{"compound": "Sr2GdInTe4", "space_group": "I4/mmm", "method": "r²SCAN", "cell volume V (16 atoms) [Å³]": 574.1, "volume per atom [Å³]": 35.88}
{"compound": "Sr2GaNbO6", "space_group": "R-3", "method": "r²SCAN+rVV10", "conventional cell volume (hexagonal axes, 30 atoms) [Å³]": 364.8, "volume per atom [Å³]": 12.16}
{"compound": "rock-salt LiI", "method": "MACE-MPA-0 (machine-learned potential)", "unit-cell volume [Å³]": 221.6, "number of formula units Z": 4, "volume per atom [Å³]": 27.70}
{"compound": "perovskite LaTiO3", "space_group": "Pnma", "method": "r²SCAN+rVV10", "cell volume [Å³]": 246.2, "number of atoms in the cell": 20, "volume per atom [Å³]": 12.31}
{"compound": "BeSiC", "space_group": "Cmcm", "method": "r²SCAN", "unit-cell volume [Å³]": 120.5, "number of atoms in the cell": 12, "volume per atom [Å³]": 10.04}
{"compound": "In2AlP3", "space_group": "Cm", "method": "optPBE-vdW", "cell volume (12 atoms) [Å³]": 261.6}
{"compound": "Ge2Sb2Te3Se2", "space_group": "P-3m1", "method": "vdW-DF-cx", "cell volume V [Å³]": 245.9, "number of atoms in the cell": 9, "volume per atom [Å³]": 27.32}
{"compound": "Ge3Pb3C2", "space_group": "Pmm2", "method": "HISS", "unit-cell volume (Z = 1) [Å³]": 168.7}